Computed values

| crystal | symmetry | functional | remark | calculated exciton binding energy Eb accounted for in the optical band gap [eV] |
|---|---|---|---|---|
| AgScSeS | R3m | the Wannier-Mott model (on r²SCAN's masses and permittivity) | by the Wannier-Mott model | 0.06 |